Within PBEsol, MgCdSSe in P3m1 (+3% biaxial strain in the (0001) plane, other dimensions held) is found to have a lowest zone-centre optic mode frequency (negative when imaginary) of 29.11 cm-1.
Within r²SCAN+rVV10, GaReI6 in P-1 is found to have a mean atomic volume of 42.2 Å³/atom.